Computed values

| Crystal | Space group | Functional | Remark | Result |
|---|---|---|---|---|
| CdTeO4 | Pmn21 | GGA-PBEsol | - | cell volume 176.0 Å³; number of formula units Z 2 |
| La2In2Si3Ge | P3m1 | r2SCAN meta-GGA | - | conventional cell volume 193.6 Å³; number of formula units Z 1; volume per atom 24.20 Å³ |
| B2 CoAl | Pm-3m | GGA-PBE | - | unit cell volume (2 atoms) 23.32 Å³; volume per atom 11.66 Å³ |
| LiTlSnP2 | P-4m2 | MACE-MPA-0 (machine-learned potential) | - | unit cell volume 140.9 Å³; number of atoms in the cell 5 |
| TaW3 | P4/mmm | LAK | - | unit cell volume (4 atoms) 67.80 Å³ |
| VNb2CN2 | Amm2 | GGA-PBEsol | - | unit-cell volume (12 atoms) 121.2 Å³ |
| HfTa2NbC4 | Cm | DFT-LDA | - | unit cell volume (Z = 2) 176.8 Å³ |
| herzenbergite (SnS) | - | GGA-PBEsol | doubtful: it relaxed to a cell whose proportions differ from the given one's by over 8% | unit cell volume 187.8 Å³; number of formula units Z 4 |